crystal & symmetry & functional & result \\
\hline
orthorhombic Ba$_2$Cu$_3$O$_5$ & Cmmm, orthorhombic & PET-OMat-S (machine-learned potential) & volume of the unit cell 309.3 Å³; number of atoms in the cell 20 \\
Ti3Ga & Pm-3n & MS-B86bl & cell volume 130.8 Å³; number of atoms in the cell 8 \\
tetragonal AGSe & P$\bar{4}$m2, tetragonal & PET-MAD-S 1.6 (machine-learned potential) & unit cell volume 99.24 Å³; number of formula units Z 1 \\
monoclinic Sb$_4$Se$_5$Te & P2/m, monoclinic & r2SCAN+rVV10 & unit-cell volume 281.4 Å³; number of formula units Z 1 \\